First-principles data

defect chalcopyrite zinc gallium telluride (ZnGa2Te4) in I-4, no. 82 by r2SCAN+rVV10 => S_vib at 50 K 49.0 J/(mol K), S_vib at 100 K 120.4 J/(mol K), S_vib at 200 K 221.9 J/(mol K), S_vib at 298 K 287.7 J/(mol K), S_vib at 600 K 407.4 J/(mol K), S_vib at 1000 K 496.3 J/(mol K)